First-principles data

ThGeO4 (space group I41/amd), temperature: 300
functional: Boltzmann equation in PET-MAD (on a structure that the potential relaxed and DFT didn't)
free path beyond which half of the heat is carried at 300 K by the Boltzmann equation in a learned potential: 48.0 nm